First-principles data

SrPd5Sn3 (Cmcm) was studied in DFT (r2SCAN), where its ε″ (interband, 3 eV) equals 7.5 and its ε″ (interband, 5 eV) equals 5.4. Within DFT (r2SCAN), Ca3Zn2Ga4 (C2/m, no. 12) is found to have an ε″ (interband, 3 eV) of 11 and an ε″ (interband, 5 eV) of 5.4. Within DFT (r2SCAN), Sc4Mg3Cu (P4/mmm, no. 123) is found to have an ε″ (interband, 3 eV) of 7.4 and an ε″ (interband, 5 eV) of 8.0. Within DFT (r2SCAN), Fe3Ir (Immm, no. 71) is found to have an ε″ (interband, 3 eV) of 17 and an ε″ (interband, 5 eV) of 7.8. YMn2C2 (Fddd, no. 70) was studied in DFT (r2SCAN), where its ε″ (interband, 0.5 eV) equals 76, its ε″ (interband, 0.75 eV) equals 32, its ε″ (interband, 1 eV) equals 21, its ε″ (interband, 1.25 eV) equals 24, its ε″ (interband, 1.5 eV) equals 19 and its ε″ (interband, 2 eV) equals 16. Within DFT (r2SCAN), Zr5InBi3 (P63/mcm) is found to have an ε″ (interband, 0.5 eV) of 65, an ε″ (interband, 0.75 eV) of 54, an ε″ (interband, 1 eV) of 41, an ε″ (interband, 1.25 eV) of 31, an ε″ (interband, 1.5 eV) of 27 and an ε″ (interband, 2 eV) of 19. Within DFT (r2SCAN), La3Al3Ge2 (Cmcm) is found to have an ε″ (interband, 0.5 eV) of 40, an ε″ (interband, 0.75 eV) of 33, an ε″ (interband, 1 eV) of 26, an ε″ (interband, 1.25 eV) of 22, an ε″ (interband, 1.5 eV) of 19 and an ε″ (interband, 2 eV) of 17. Within DFT (r2SCAN), CrNiRh6 (P4/mmm, no. 123) is found to have an ε″ (interband, 3 eV) of 17 and an ε″ (interband, 5 eV) of 4.8. LaAuZnIn (F-43m, no. 216) was studied in DFT (r2SCAN), where its ε″ (interband, 0.5 eV) equals 22, its ε″ (interband, 0.75 eV) equals 30, its ε″ (interband, 1 eV) equals 36, its ε″ (interband, 1.25 eV) equals 45, its ε″ (interband, 1.5 eV) equals 33 and its ε″ (interband, 2 eV) equals 12. CaBi2TeO8 (Cmmm, no. 65) was studied in DFT (r2SCAN), where its ε″ (interband, 0.5 eV) equals 8.2, its ε″ (interband, 0.75 eV) equals 12, its ε″ (interband, 1 eV) equals 3.7, its ε″ (interband, 1.25 eV) equals 0.65, its ε″ (interband, 1.5 eV) equals 0.16 and its ε″ (interband, 2 eV) equals 1.4. V6GaSn (Pm-3, no. 200) was studied in DFT (r2SCAN), where its ε″ (interband, 0.5 eV) equals 56, its ε″ (interband, 0.75 eV) equals 53, its ε″ (interband, 1 eV) equals 39, its ε″ (interband, 1.25 eV) equals 35, its ε″ (interband, 1.5 eV) equals 28 and its ε″ (interband, 2 eV) equals 28. Within r2SCAN+rVV10, La2SnBi (Cmcm, no. 63) is found to have an ε″ (interband, 0.5 eV) of 19, an ε″ (interband, 0.75 eV) of 16, an ε″ (interband, 1 eV) of 17, an ε″ (interband, 1.25 eV) of 11, an ε″ (interband, 1.5 eV) of 12 and an ε″ (interband, 2 eV) of 13. Ir2Pd3 (R-3m, no. 166) was studied in DFT (r2SCAN), where its ε″ (interband, 3 eV) equals 13 and its ε″ (interband, 5 eV) equals 5.1. Within DFT (r2SCAN), Ba2Ir2Ge2B (C2/m, no. 12) is found to have an ε″ (interband, 3 eV) of 9.8 and an ε″ (interband, 5 eV) of 6.6. V3As2 (P4/m, no. 83) was studied in DFT (r2SCAN), where its ε″ (interband, 0.5 eV) equals 50, its ε″ (interband, 0.75 eV) equals 38, its ε″ (interband, 1 eV) equals 31, its ε″ (interband, 1.25 eV) equals 26, its ε″ (interband, 1.5 eV) equals 23 and its ε″ (interband, 2 eV) equals 19. La4Pd2Ga5 (P2/m) was studied in DFT (r2SCAN), where its ε″ (interband, 3 eV) equals 10 and its ε″ (interband, 5 eV) equals 7.5.